- Ga2PN (P-4m2): DFT-PBEsol cell volume 61.53 Å³, number of atoms in the cell 4
- RbLu2CuSeS3 (Cmcm): DFT (r2SCAN) volume of the conventional unit cell 738.6 Å³, number of atoms in the cell 32
- Rb5Ag3 (P3m1): DFT-PBE cell volume V (8 atoms) 474.3 Å³
- lanthanum bismuth telluride La2BiTe (R-3m): DFT (r2SCAN) volume of the conventional unit cell (hexagonal axes) 427.4 Å³, number of formula units Z 3, volume per atom 35.62 Å³
- thorium iron boride ThFeB4 (Cmmm): DFT-PBEsol cell volume 243.7 Å³, number of formula units Z 4
- SrBiO2Cl (Cmcm): r2SCAN+U unit cell volume 401.0 Å³, number of atoms in the cell 20
- CaMgGe (P-62m): r2SCAN+D3(BJ) unit-cell volume 203.7 Å³, number of formula units Z 3
- Ba2ZrGeO6 (Amm2): MACE-MPA-0 (machine-learned potential) conventional cell volume 290.4 Å³, number of atoms in the cell 20
- potassium rubidium palladium oxide K3RbPd2O4 (Cm): SevenNet-l3i5+D3(BJ) (machine-learned potential) unit cell volume 336.9 Å³, number of atoms in the cell 20, volume per atom 16.84 Å³
- MgLaNi2P2 (P-3m1): DFT (r2SCAN) cell volume 96.06 Å³, number of atoms in the cell 6, volume per atom 16.01 Å³
- intermetallic Mn2RuSn (F-43m): PET-OMat-S (machine-learned potential) conventional cell volume 246.7 Å³, number of formula units Z 4
- zinc indium bismuth telluride ZnIn3BiTe4 (P1): r2SCAN+D3(BJ) unit cell volume 311.3 Å³, number of atoms in the cell 9
- C5P4 (R3c): HSE06+D3(BJ) volume of the unit cell (hexagonal axes, 54 atoms) 1112 Å³, volume per atom 20.59 Å³
- neodymium iridium hydride NdIrH6 (R-3m): DFT (r2SCAN) unit cell volume (hexagonal axes, 24 atoms) 215.8 Å³
- calcium rhodium fluoride CaRhF6 (R-3): DFT (r2SCAN) volume of the unit cell (hexagonal axes, Z = 3) 349.4 Å³, volume per atom 14.56 Å³
- ThTe2 (thorium ditelluride) (P-62m): DFT-PBEsol volume of the conventional unit cell 270.3 Å³, number of formula units Z 3